Within PET-OMAD-S (machine-learned potential), cubic Ba2 Ga1 O6 Ta1 (Fm-3m) is found to have a min. optical phonon freq. at Γ (imag. as negative) of 122.1 cm-1, an αV/3 (300 K) of 9.816 ppm/K, a macroscopic Grüneisen parameter at room temperature of 1.808, an isobaric heat capacity Cp at room temperature of 208.8 J/(mol K) and a S(298.15 K) of 231.2 J/(mol K).
Within r²SCAN, cotunnite-type CaH2 (Pnma) is found to have a min. optical phonon freq. at Γ (imag. as negative) of 121.4 cm-1, an αV/3 (300 K) of 14.73 ppm/K, a macroscopic Grüneisen parameter at room temperature of 1.225, an isobaric heat capacity Cp at room temperature of 38.37 J/(mol K) and a S(298.15 K) of 35.10 J/(mol K). In experiments on it, the heat capacity is 41 J/(mol K) (298 K) and the standard entropy is 41.4 J/(mol K) (298.15 K).
rhombohedral Au1 Co1 O2 (R-3m) was studied in PBEsol, where its min. optical phonon freq. at Γ (imag. as negative) equals 108.5 cm-1, its αV/3 (300 K) equals 6.323 ppm/K, its linear thermal expansion coefficient perpendicular to the c axis at room temperature equals 5.407 ppm/K, its linear thermal expansivity along c at room temperature equals 8.154 ppm/K, its macroscopic Grüneisen parameter at room temperature equals 1.429 and its isobaric heat capacity Cp at room temperature equals 75.00 J/(mol K).
Within r²SCAN, LuWN3 (P21/m) is found to have a min. optical phonon freq. at Γ (imag. as negative) of 81.95 cm-1, an αV/3 (300 K) of 7.735 ppm/K, a macroscopic Grüneisen parameter at room temperature of 0.713, an isobaric heat capacity Cp at room temperature of 91.75 J/(mol K) and a S(298.15 K) of 103.75 J/(mol K).
orthorhombic Al7 Ir1 (Cmmm) was studied in r²SCAN, where its min. optical phonon freq. at Γ (imag. as negative) equals 102.7 cm-1, its αV/3 (300 K) equals 14.18 ppm/K, its macroscopic Grüneisen parameter at room temperature equals 2.196, its isobaric heat capacity Cp at room temperature equals 184.56 J/(mol K) and its S(298.15 K) equals 210.00 J/(mol K).
A15 Mo3Si (Pm-3n) was studied in PET-OMAD-S (machine-learned potential), where its min. optical phonon freq. at Γ (imag. as negative) equals 148.6 cm-1, its αV/3 (300 K) equals 5.587 ppm/K, its macroscopic Grüneisen parameter at room temperature equals 1.609, its isobaric heat capacity Cp at room temperature equals 89.92 J/(mol K) and its S(298.15 K) equals 97.96 J/(mol K). In experiments on it, the linear thermal expansion coefficient is 6.98 10⁻⁶/K (A15, 298 to 1273 K), the heat capacity is 22.23 cal/(mol K) (298 K) and the standard entropy is 106.3 J/(mol K) (single crystal, 298 K).
orthorhombic C1 Hf3 N3 Ti1 (Pmmm) was studied in PET-OMAD-S (machine-learned potential), where its min. optical phonon freq. at Γ (imag. as negative) equals 126.7 cm-1, its αV/3 (300 K) equals 6.736 ppm/K, its macroscopic Grüneisen parameter at room temperature equals 1.745, its isobaric heat capacity Cp at room temperature equals 155.28 J/(mol K) and its S(298.15 K) equals 161.84 J/(mol K).
Within PET-OMAD-S (machine-learned potential), CrVO4-type InVO4 is found to have a min. optical phonon freq. at Γ (imag. as negative) of 100.5 cm-1, an αV/3 (300 K) of 5.360 ppm/K, a macroscopic Grüneisen parameter at room temperature of 0.538, an isobaric heat capacity Cp at room temperature of 111.90 J/(mol K) and a S(298.15 K) of 118.68 J/(mol K).
cubic N1 Sc1 Zr3 (Pm-3m) was studied in r²SCAN, where its min. optical phonon freq. at Γ (imag. as negative) equals 133.0 cm-1, its αV/3 (300 K) equals 6.236 ppm/K, its macroscopic Grüneisen parameter at room temperature equals 1.200, its isobaric heat capacity Cp at room temperature equals 115.40 J/(mol K) and its S(298.15 K) equals 147.70 J/(mol K).
trigonal Cu1 Ni1 Sb2 (P-3m1) was studied in PBEsol, where its min. optical phonon freq. at Γ (imag. as negative) equals 116.8 cm-1, its αV/3 (300 K) equals 13.37 ppm/K, its linear thermal expansion coefficient perpendicular to the c axis at room temperature equals 12.19 ppm/K, its linear thermal expansivity along c at room temperature equals 15.71 ppm/K, its macroscopic Grüneisen parameter at room temperature equals 1.942 and its isobaric heat capacity Cp at room temperature equals 99.12 J/(mol K).
Within r²SCAN, half-Heusler NbIrGe (F-43m) is found to have a min. optical phonon freq. at Γ (imag. as negative) of 200.0 cm-1, an αV/3 (300 K) of 5.501 ppm/K, a macroscopic Grüneisen parameter at room temperature of 1.586, an isobaric heat capacity Cp at room temperature of 70.26 J/(mol K) and a S(298.15 K) of 90.42 J/(mol K).
cubic H6 Mg2 Ru1 (Fm-3m) was studied in PBEsol, where its min. optical phonon freq. at Γ (imag. as negative) equals 184.2 cm-1, its αV/3 (300 K) equals 20.92 ppm/K, its macroscopic Grüneisen parameter at room temperature equals 1.901, its isobaric heat capacity Cp at room temperature equals 119.16 J/(mol K) and its S(298.15 K) equals 107.10 J/(mol K).